PdAuCu2Sn2 (space group Fmm2) by PET-OMAD-S (machine-learned potential) → cell volume 407.2 Å³, number of formula units Z 4
La2Ir5Ga2 (space group R-3m) by DFT (r2SCAN) → unit cell volume (hexagonal axes, 54 atoms) 978.5 Å³
PbSiGe2 (space group Pmm2) by DFT-PBEsol → unit cell volume (8 atoms) 208.4 Å³
Fe3Pt12Al (space group P4/mmm) by hybrid DFT (HSE06) (remark: doubtful) → unit cell volume 234.6 Å³, number of atoms in the cell 16
Y4Zr3O12 (space group P1) by hybrid DFT (HSE06) → conventional cell volume 247.0 Å³, number of formula units Z 1
FePdBe2 (space group I4/mmm) by DFT (r2SCAN) → volume of the unit cell (8 atoms) 84.72 Å³
LaTe3 (space group Cmcm) by r2SCAN0 → conventional cell volume (Z = 4) 527.0 Å³
WMo2TiSe8 (space group P-6m2) by PBE+D3(BJ) → cell volume (Z = 1) 240.0 Å³
C2H16Ga9N (space group P2_1) by r2SCAN+D3(BJ) → unit-cell volume (Z = 2) 785.9 Å³
PbAlO(BO3) (space group Pnma) by B3LYP → unit cell volume 338.5 Å³, number of atoms in the cell 28
Ar2AgVF6 (space group Fm-3m) by DFT (r2SCAN) → cell volume V 642.8 Å³, number of atoms in the cell 40, volume per atom 16.07 Å³
Ti3MnCo4 (space group R-3m) by DFT (r2SCAN) → conventional cell volume (hexagonal axes, Z = 3) 310.6 Å³, volume per atom 12.94 Å³